Computed values

PBEsol+DMFT at 600 K with a fixed double counting predicts that Ni9H in I4/mmm (double counting: fixed, kelvin: 600) has a magnetic ions' share of the states at the poorer edge of the gap by DMFT, taken as 0 if there is no gap or a wide band sets it of 0.0 %.
PBEsol+DMFT at 600 K with a fixed double counting predicts that VFeNi2 in P4/mmm (double counting: fixed, kelvin: 600) has a magnetic ions' share of the states at the poorer edge of the gap by DMFT, taken as 0 if there is no gap or a wide band sets it of 0.0 %.
PBEsol+DMFT at 600 K with a fixed double counting predicts that ZrFe5 in F-43m (double counting: fixed, kelvin: 600) has a magnetic ions' share of the states at the poorer edge of the gap by DMFT, taken as 0 if there is no gap or a wide band sets it of 0.0 %.
PBEsol+DMFT at 600 K with U = 8.9 eV gives rhombohedral LaNiO3 (u: 8.9, double counting: following, kelvin: 600) a magnetic ions' share of the states at the poorer edge of the gap by DMFT, taken as 0 if there is no gap or a wide band sets it of 0.0 %.
PBEsol+DMFT at 600 K predicts that K2CoPdF6 in P4/m (double counting: following, kelvin: 600) has a magnetic ions' share of the states at the poorer edge of the gap by DMFT, taken as 0 if there is no gap or a wide band sets it of 59 %.
PBEsol+DMFT at 600 K predicts that Mn(HCO3)2 in C2/c (double counting: following, kelvin: 600) has a magnetic ions' share of the states at the poorer edge of the gap by DMFT, taken as 0 if there is no gap or a wide band sets it of 1 % and a mean lasting moment of the Mn atoms by DMFT of 4.9 μB.
PBEsol+DMFT at 600 K with U = 7.8 eV predicts that spinel CoCr2O4 (u: 7.8, double counting: following, kelvin: 600) has a magnetic ions' share of the states at the poorer edge of the gap by DMFT, taken as 0 if there is no gap or a wide band sets it of 55 %.
PBEsol+DMFT at 600 K with U = 4.7 eV gives VCl4 in P2/m (u: 4.7, double counting: following, kelvin: 600) a magnetic ions' share of the states at the poorer edge of the gap by DMFT, taken as 0 if there is no gap or a wide band sets it of 74 %.
PBEsol+DMFT at 600 K with a fixed double counting predicts that Heusler Co2TiAl (double counting: fixed, kelvin: 600) has a magnetic ions' share of the states at the poorer edge of the gap by DMFT, taken as 0 if there is no gap or a wide band sets it of 0.0 %.
PBEsol+DMFT at 600 K with a fixed double counting predicts that Na2MnP in P4/nmm (double counting: fixed, kelvin: 600) has a magnetic ions' share of the states at the poorer edge of the gap by DMFT, taken as 0 if there is no gap or a wide band sets it of 0.0 %.
PBEsol+DMFT at 600 K predicts that pyrophanite (MnTiO3) in R-3 (double counting: following, kelvin: 600) has a magnetic ions' share of the states at the poorer edge of the gap by DMFT, taken as 0 if there is no gap or a wide band sets it of 0.0 % and a mean lasting moment of the Mn atoms by DMFT of 4.8 μB.
PBEsol+DMFT at 600 K gives CoO in Pm-3n (double counting: following, kelvin: 600) a magnetic ions' share of the states at the poorer edge of the gap by DMFT, taken as 0 if there is no gap or a wide band sets it of 0.0 % and a mean lasting moment of the Co atoms by DMFT of 2.9 μB.
PBEsol+DMFT at 1200 K predicts that double perovskite La2MgMnO6 (double counting: following, kelvin: 1200) has a magnetic ions' share of the states at the poorer edge of the gap by DMFT, taken as 0 if there is no gap or a wide band sets it of 62 %.
PBEsol+DMFT at 600 K predicts that Ba2TcO4 in I4/mmm (double counting: following, kelvin: 600) has a magnetic ions' share of the states at the poorer edge of the gap by DMFT, taken as 0 if there is no gap or a wide band sets it of 67 %.
PBEsol+DMFT at 600 K predicts that MnVCl5 in C2/m (double counting: following, kelvin: 600) has a magnetic ions' share of the states at the poorer edge of the gap by DMFT, taken as 0 if there is no gap or a wide band sets it of 80 %.
PBEsol+DMFT at 600 K with U = 7.9 eV gives Mg2CoO3 in Immm (u: 7.9, double counting: following, kelvin: 600) a magnetic ions' share of the states at the poorer edge of the gap by DMFT, taken as 0 if there is no gap or a wide band sets it of 86 %.
PBEsol+DMFT at 600 K with U = 5.8 eV gives scacchite (MnCl2) in R-3m (u: 5.8, double counting: following, kelvin: 600) a magnetic ions' share of the states at the poorer edge of the gap by DMFT, taken as 0 if there is no gap or a wide band sets it of 49 %.
PBEsol+DMFT at 600 K predicts that CrO in I4/mmm (double counting: following, kelvin: 600) has a magnetic ions' share of the states at the poorer edge of the gap by DMFT, taken as 0 if there is no gap or a wide band sets it of 0.0 % and a mean lasting moment of the Cr atoms by DMFT of 3.8 μB.
PBEsol+DMFT at 600 K gives Fe(OH)Cl2·H2O in P1 (double counting: following, kelvin: 600) a magnetic ions' share of the states at the poorer edge of the gap by DMFT, taken as 0 if there is no gap or a wide band sets it of 33 %.
PBEsol+DMFT at 600 K with a fixed double counting predicts that BaMnRuP2 in P4/mmm (double counting: fixed, kelvin: 600) has a magnetic ions' share of the states at the poorer edge of the gap by DMFT, taken as 0 if there is no gap or a wide band sets it of 0.0 %.
PBEsol+DMFT at 600 K with a fixed double counting gives LuCo2 in I4_1/amd (double counting: fixed, kelvin: 600) a magnetic ions' share of the states at the poorer edge of the gap by DMFT, taken as 0 if there is no gap or a wide band sets it of 0.0 %.
PBEsol+DMFT at 600 K gives Tl3CrTe3 in P63/m (double counting: following, kelvin: 600) a magnetic ions' share of the states at the poorer edge of the gap by DMFT, taken as 0 if there is no gap or a wide band sets it of 12 %.
PBEsol+DMFT at 600 K gives NiTcO3 in R-3 (double counting: following, kelvin: 600) a magnetic ions' share of the states at the poorer edge of the gap by DMFT, taken as 0 if there is no gap or a wide band sets it of 53 %.
PBEsol+DMFT at 600 K predicts that huebnerite MnWO4 (double counting: following, kelvin: 600) has a magnetic ions' share of the states at the poorer edge of the gap by DMFT, taken as 0 if there is no gap or a wide band sets it of 4 % and a mean lasting moment of the Mn atoms by DMFT of 4.8 μB.